According to PET-OMat-S (machine-learned potential), MgSnSe3 (space group R-3) has an elastic stiffness c44 of 16.31 GPa, a Poisson's ratio νH in the Hill approximation of 0.333, a polycrystalline longitudinal elastic wave velocity vl of 3.965 km s⁻¹, an isotropic aggregate VS of 1.986 km s⁻¹ and a ΘD (elastic) of 225.7 K. According to PBEsol+D3(BJ), Ca2HgO3 (space group P-3m1) (remark: doubtful: the cell is unstable against strain in DFT) has an elastic stiffness c44 of 18.36 GPa, a Poisson's ratio νH in the Hill approximation of 0.383, a polycrystalline longitudinal elastic wave velocity vl of 5.037 km s⁻¹, an isotropic aggregate VS of 2.196 km s⁻¹ and a ΘD (elastic) of 311.0 K. According to PET-OMAD-S (machine-learned potential), WNbCu3Al3 (space group P4mm) has an elastic stiffness c44 of 80.44 GPa, a Poisson's ratio νH in the Hill approximation of 0.305, a polycrystalline longitudinal elastic wave velocity vl of 5.416 km s⁻¹, an isotropic aggregate VS of 2.868 km s⁻¹ and a ΘD (elastic) of 395.3 K. At the PET-MAD-S 1.6 (machine-learned potential) level, PtPd2Cd (space group P4/mmm) shows an elastic stiffness c44 of 66.27 GPa, a Poisson's ratio νH in the Hill approximation of 0.384, a polycrystalline longitudinal elastic wave velocity vl of 3.908 km s⁻¹, an isotropic aggregate VS of 1.695 km s⁻¹ and a ΘD (elastic) of 226.7 K. According to SevenNet-l3i5 (machine-learned potential), GaSiSb (space group P-3m1) has an elastic stiffness c44 of 18.10 GPa, a Poisson's ratio νH in the Hill approximation of 0.325, an estimated Vickers hardness (empirical correlation) of 3.046 GPa, a polycrystalline longitudinal elastic wave velocity vl of 4.063 km s⁻¹, an isotropic aggregate VS of 2.071 km s⁻¹ and a ΘD (elastic) of 233.7 K. According to PET-OMat-S (machine-learned potential), HfAsP (space group P4/nmm) has an elastic stiffness c44 of 30.24 GPa, a Poisson's ratio νH in the Hill approximation of 0.309, a polycrystalline longitudinal elastic wave velocity vl of 4.370 km s⁻¹, an isotropic aggregate VS of 2.296 km s⁻¹ and a ΘD (elastic) of 294.3 K. According to DFT-LDA, In2BiAs (space group P-4m2) (in the unit cell of In2BiSb) has an elastic stiffness c44 of 22.30 GPa, a Poisson's ratio νH in the Hill approximation of 0.241, a polycrystalline longitudinal elastic wave velocity vl of 2.999 km s⁻¹, an isotropic aggregate VS of 1.752 km s⁻¹ and a ΘD (elastic) of 175.9 K. At the MACE-MPA-0 (machine-learned potential) level, Hf4CrN4 (space group I4/m) shows an elastic stiffness c44 of 101.4 GPa and a Poisson's ratio νH in the Hill approximation of 0.346. According to PET-OMat-S (machine-learned potential), Y2PdAg (space group P4/mmm) has an elastic stiffness c44 of 32.65 GPa, a Poisson's ratio νH in the Hill approximation of 0.344, a polycrystalline longitudinal elastic wave velocity vl of 3.905 km s⁻¹, an isotropic aggregate VS of 1.906 km s⁻¹ and a ΘD (elastic) of 224.4 K. At the DFT-LDA level, Tl2SeBr6 (space group I4/m) shows an elastic stiffness c44 of 5.49 GPa, a Poisson's ratio νH in the Hill approximation of 0.383, a polycrystalline longitudinal elastic wave velocity vl of 2.403 km s⁻¹, an isotropic aggregate VS of 1.046 km s⁻¹ and a ΘD (elastic) of 115.2 K. At the PET-MAD-S 1.6+D3(BJ) (machine-learned potential) level, RbAu3Te2 (space group P-3m1) shows an elastic stiffness c44 of 18.42 GPa, a Poisson's ratio νH in the Hill approximation of 0.335, a polycrystalline longitudinal elastic wave velocity vl of 1.771 km s⁻¹, an isotropic aggregate VS of 0.883 km s⁻¹ and a ΘD (elastic) of 92.80 K. At the DFT (PBEsol) level, Pb2CdSnSe4 (space group R3m) shows an elastic stiffness c44 of 30.46 GPa, a Poisson's ratio νH in the Hill approximation of 0.320, a polycrystalline longitudinal elastic wave velocity vl of 3.445 km s⁻¹, an isotropic aggregate VS of 1.774 km s⁻¹ and a ΘD (elastic) of 198.9 K. At the hybrid DFT (HSE06) level, SrCuP (space group P-6m2) shows an elastic stiffness c44 of 34.90 GPa, a Poisson's ratio νH in the Hill approximation of 0.213, a polycrystalline longitudinal elastic wave velocity vl of 5.234 km s⁻¹, an isotropic aggregate VS of 3.159 km s⁻¹ and a ΘD (elastic) of 377.0 K. At the PET-OMat-S (machine-learned potential) level, CaPdSb (space group P6_3/mmc) shows an elastic stiffness c44 of 19.70 GPa, a Poisson's ratio νH in the Hill approximation of 0.344, a polycrystalline longitudinal elastic wave velocity vl of 3.526 km s⁻¹, an isotropic aggregate VS of 1.720 km s⁻¹ and a ΘD (elastic) of 197.0 K. According to DFT (PBEsol), RhSn2 (space group Fm-3m) has an elastic stiffness c44 of 31.95 GPa, a Poisson's ratio νH in the Hill approximation of 0.365, a polycrystalline longitudinal elastic wave velocity vl of 4.228 km s⁻¹, an isotropic aggregate VS of 1.949 km s⁻¹ and a ΘD (elastic) of 236.8 K. According to PET-MAD-S 1.6+D3(BJ) (machine-learned potential), IrTeCl (space group P3m1) has an elastic stiffness c44 of 14.35 GPa and a Poisson's ratio νH in the Hill approximation of 0.273. At the DFT (r2SCAN) level, Nb3W2Mo4 (space group P-3m1) shows an elastic stiffness c44 of 132.9 GPa, a Poisson's ratio νH in the Hill approximation of 0.309, a polycrystalline longitudinal elastic wave velocity vl of 5.858 km s⁻¹, an isotropic aggregate VS of 3.078 km s⁻¹ and a ΘD (elastic) of 403.7 K. According to PET-OMat-S (machine-learned potential), MgLaCo2P2 (space group P-3m1) has an elastic stiffness c44 of 69.20 GPa, a Poisson's ratio νH in the Hill approximation of 0.262, a polycrystalline longitudinal elastic wave velocity vl of 5.734 km s⁻¹, an isotropic aggregate VS of 3.258 km s⁻¹ and a ΘD (elastic) of 429.4 K. According to SevenNet-l3i5 (machine-learned potential), MgAg2Sn (space group P4/mmm) has an elastic stiffness c44 of 11.42 GPa, a Poisson's ratio νH in the Hill approximation of 0.436, a polycrystalline longitudinal elastic wave velocity vl of 3.143 km s⁻¹, an isotropic aggregate VS of 1.056 km s⁻¹ and a ΘD (elastic) of 131.2 K. At the PET-MAD-S 1.6 (machine-learned potential) level, RbCdYCl6 (space group P312) shows an elastic stiffness c44 of 7.11 GPa, an ω_max(Γ) of the simulation cell of 260.7 cm^-1, a Poisson's ratio νH in the Hill approximation of 0.316, a polycrystalline longitudinal elastic wave velocity vl of 2.865 km s⁻¹, an isotropic aggregate VS of 1.487 km s⁻¹ and a ΘD (elastic) of 154.5 K. According to MACE-MPA-0 (machine-learned potential), Sr3HfSnO7 (space group I4mm) has an elastic stiffness c44 of 64.19 GPa, a Poisson's ratio νH in the Hill approximation of 0.261, a polycrystalline longitudinal elastic wave velocity vl of 6.046 km s⁻¹, an isotropic aggregate VS of 3.440 km s⁻¹ and a ΘD (elastic) of 463.6 K.